Computed values

- Nb4S3Se2Te3 (space group P3m1, no. 156): r2SCAN+rVV10 unit-cell volume 277.0 Å³, number of formula units Z 1, volume per atom 23.08 Å³
- La2S5Zr (space group Pnma, no. 62): rVV10 volume of the unit cell 722.6 Å³, number of formula units Z 4
- MgY2 (space group I4/mmm, no. 139): PET-OMat-S (machine-learned potential) volume of the unit cell 174.5 Å³, number of formula units Z 2, volume per atom 29.09 Å³
- V2TiSiC4 (space group P3m1): r²SCAN unit cell volume (8 atoms) 92.12 Å³
- C14H6F8Si (space group C2/c, no. 15): r2SCAN+rVV10 unit-cell volume (116 atoms) 1277 Å³
- C2Ge2Si3Zr (space group P3m1, no. 156): vdW-DF-cx cell volume 244.5 Å³, number of formula units Z 2
- cubic Ba2BiO6Ta (space group Fm-3m, no. 225): GGA-PBEsol cell volume V 633.6 Å³, number of atoms in the cell 40
- BiI3-type erbium(III) iodide: r2SCAN+rVV10 unit cell volume (hexagonal axes, Z = 6) 996.0 Å³
- Al2BaIn6 (space group P4/mmm, no. 123): GGA-PBEsol cell volume (9 atoms) 232.6 Å³
- AlGa4InN6 (space group Pmm2, no. 25): r²SCAN unit cell volume 142.6 Å³, number of atoms in the cell 12
- Al15Cu8O32V (space group C2/m, no. 12): r2SCAN+U cell volume 1054 Å³, number of formula units Z 2
- LiMnOs3 (space group Pbcm, no. 57): r²SCAN unit cell volume (Z = 16) 1198 Å³
- Ag4PdSn (space group C2/m, no. 12): r²SCAN unit cell volume 212.1 Å³, number of formula units Z 2
- Au3In2Sn4 (space group Imm2, no. 44): r²SCAN volume of the conventional unit cell 444.4 Å³, number of formula units Z 2
- LuMn2Sn2 (space group I4/mmm, no. 139): r²SCAN (remark: not the ground state) volume of the conventional unit cell (Z = 2) 219.8 Å³
- Ruddlesden–Popper La2Na2O10Ti3: GGA-PBEsol unit cell volume 417.1 Å³, number of formula units Z 2